Computed values

With r2SCAN + spin-orbit coupling, we obtain for holes in SrYScTe4 in P2/m (remark: The undoped crystal's own electrons and holes change the coefficient by 10 μV/K or more up to 10¹⁸ per cm³ at 600 K and up to 10¹⁹ at 900 K, and the second set's often at heavier doping and lower temperature too. Those values hang on the gap, and on giving electrons and holes the same relaxation time. r2SCAN usually makes a gap too narrow. HSE06 gives these bands a gap of 0.73 eV) a Seebeck coefficient at 900 K and a carrier concentration of 1e+18 cm⁻³ of 42 μV/K, a Seebeck coefficient at 900 K and a carrier concentration of 1e+19 cm⁻³ of 212 μV/K, a Seebeck coefficient at 900 K and a carrier concentration of 1e+20 cm⁻³ of 172 μV/K and a Seebeck coefficient at 900 K and a carrier concentration of 1e+21 cm⁻³ of 62 μV/K. Calculations on Na2YBiTe3Se in Pm with r2SCAN yield a theoretical E_gap of 1.94 eV. With r2SCAN + spin-orbit coupling, we obtain for NaAuTe in P6_3/mmc (remark: The undoped crystal's own electrons and holes change the coefficient by 10 μV/K or more up to 10²⁰ per cm³ at 300 K, up to 10²⁰ at 600 K and up to 10²⁰ at 900 K, and the second set's often at heavier doping and lower temperature too. Those values, of which some even have their sign reversed, hang on the overlap, and on giving electrons and holes the same relaxation time. r2SCAN can close a real gap) an intrinsic a-axis conductivity per unit relaxation time (σa/τ) at T = 300 K of 13 ×10¹⁸ per Ω m s, an intrinsic a-axis conductivity per unit relaxation time (σa/τ) at T = 600 K of 19 ×10¹⁸ per Ω m s, an intrinsic a-axis conductivity per unit relaxation time (σa/τ) at T = 900 K of 26 ×10¹⁸ per Ω m s, a σcc/τ at zero doping and T = 300 K of 0.54 ×10¹⁸ per Ω m s, a σcc/τ at zero doping and T = 600 K of 0.71 ×10¹⁸ per Ω m s and a σcc/τ at zero doping and T = 900 K of 0.84 ×10¹⁸ per Ω m s. Calculations on ZnV3O(PO4)3 in P2_1/m with HSE06 yield a theoretical direct band gap of 2.57 eV.